Computed values

Crystal	Symmetry	System	Functional	Remark	Result
K2Se4TlV	I-42m, no. 121	uniaxial strain ∥ [001]: +2%	DFT-PBEsol	-	strain-induced change in total energy 1.953 meV/atom; longitudinal stress in uniaxial tension (+) or compression (−) 1.050 GPa
phenacite-type zinc germanate	-	uniaxial strain ∥ [0001]: -1%	DFT-r2SCAN	-	strain-induced change in total energy 0.710 meV/atom; longitudinal stress in uniaxial tension (+) or compression (−) -1.700 GPa
monoclinic indium germanate	-	-3.6% isotropic strain within the (100) plane	MACE-MPA-0 (machine-learned potential)	-	strain-induced change in total energy 19.60 meV/atom; average in-plane stress (σxx + σyy)/2 (tensile > 0) -6.557 GPa
lithium trisilicate (Li2Si3O7)	Pbcm, no. 57	under uniaxial strain of +1.6% in the [100] direction, other dimensions fixed	DFT-PBEsol	-	strain-induced change in total energy 1.023 meV/atom; longitudinal stress in uniaxial tension (+) or compression (−) 1.682 GPa
AsB5PSb3	R3m, no. 160	-0.75% isotropic strain within the (10-10) plane	CHGNet 0.3.0 (machine-learned potential)	-	strain-induced change in total energy 0.813 meV/atom; average in-plane stress (σxx + σyy)/2 (tensile > 0) -0.991 GPa
α-PbO2-type germanium dioxide	-	-2% isotropic strain within the (010) plane	DFT-r2SCAN	-	strain-induced change in total energy 12.07 meV/atom; average in-plane stress (σxx + σyy)/2 (tensile > 0) -10.23 GPa
CdGeO4Pb	Pmc2_1, no. 26	+1.6% isotropic strain within the (100) plane	HSEsol+SOC	-	strain-induced change in total energy 3.374 meV/atom; average in-plane stress (σxx + σyy)/2 (tensile > 0) 2.452 GPa
silver tetracyanoborate (AgBC4N4)	P-43m, no. 215	uniaxial strain ∥ [001]: -1.6%	DFT-PBEsol	-	strain-induced change in total energy 0.126 meV/atom; longitudinal stress in uniaxial tension (+) or compression (−) -0.112 GPa
lithium oxide (Li2O)	P4_2/mnm, no. 136	uniaxial strain ∥ [100]: -1.5%	rigid-ion Morse (force field)	-	strain-induced change in total energy -0.187 meV/atom; longitudinal stress in uniaxial tension (+) or compression (−) 0.228 GPa
AlGa2P2Sb	Cm, no. 8	+2% isotropic strain within the (100) plane	DFT (LDA)	-	strain-induced change in total energy 8.915 meV/atom; average in-plane stress (σxx + σyy)/2 (tensile > 0) 3.122 GPa
Bi3O4Se2Y	Amm2, no. 38	+1% isotropic strain within the (001) plane	DFT-r2SCAN	-	strain-induced change in total energy 2.534 meV/atom; average in-plane stress (σxx + σyy)/2 (tensile > 0) 2.131 GPa
ZrRhBi	F-43m	-2% biaxial strain in the (001) plane	DFT-PBEsol	-	strain-induced change in total energy 12.47 meV/atom; average in-plane stress (σxx + σyy)/2 (tensile > 0) -4.738 GPa
digallium pentatelluride (Ga2Te5)	Cmc2_1, no. 36	uniaxial strain ∥ [100]: +1.6%	r2SCAN+D3(BJ)	-	strain-induced change in total energy 1.481 meV/atom; longitudinal stress in uniaxial tension (+) or compression (−) 0.928 GPa
ZrAl2	P6/mmm	-4.5% uniaxial strain along [1-100]	SCAN	doubtful	strain-induced change in total energy 24.04 meV/atom
2H delafossite CuO2Y	-	-1.6% isotropic strain within the (10-10) plane	PET-OMat-S (machine-learned potential)	-	strain-induced change in total energy 6.871 meV/atom; average in-plane stress (σxx + σyy)/2 (tensile > 0) -4.426 GPa
CdPbS3Sn	P3m1, no. 156	-1.5% isotropic strain within the (0001) plane	MS2	-	strain-induced change in total energy 3.520 meV/atom; average in-plane stress (σxx + σyy)/2 (tensile > 0) -1.521 GPa
GeSbTe3	R3m	+1.5% biaxial strain in the (0001) plane	rev-vdW-DF2	doubtful	strain-induced change in total energy 2.670 meV/atom
FMgO2Sb	P2_1/m, no. 11	uniaxial strain ∥ [001]: +1%	r2SCAN+rVV10	-	strain-induced change in total energy 0.359 meV/atom; longitudinal stress in uniaxial tension (+) or compression (−) 0.889 GPa
W2Mo	Cmcm	+2.4% biaxial strain in the (001) plane	DFT-r2SCAN	doubtful	strain-induced change in total energy 27.49 meV/atom
C4N5Se3	P-1, no. 2	-2% isotropic strain within the (001) plane	r2SCAN+rVV10	-	strain-induced change in total energy 2.232 meV/atom; average in-plane stress (σxx + σyy)/2 (tensile > 0) -1.356 GPa
SeSnTe	-	isolated sheet, +3% equibiaxial in-plane strain	r2SCAN+rVV10	-	strain-induced change in total energy 13.36 meV/atom; mean in-plane 2D stress (positive = tensile) 3.285 N/m
BaNiP4Pd	I-4m2, no. 119	uniaxial strain ∥ [100]: -1.5%	SevenNet-l3i5 (machine-learned potential)	-	strain-induced change in total energy 1.245 meV/atom; longitudinal stress in uniaxial tension (+) or compression (−) -1.379 GPa
AlGaO7Zn4	P6_3/mmc, no. 194	+1.5% isotropic strain within the (0001) plane	DFT-PBEsol	-	strain-induced change in total energy 4.349 meV/atom; average in-plane stress (σxx + σyy)/2 (tensile > 0) 4.397 GPa
Mg4Zn4S7Se	P3m1	+3% biaxial strain in the (10-10) plane	DFT-PBEsol	-	strain-induced change in total energy 12.15 meV/atom; average in-plane stress (σxx + σyy)/2 (tensile > 0) 3.083 GPa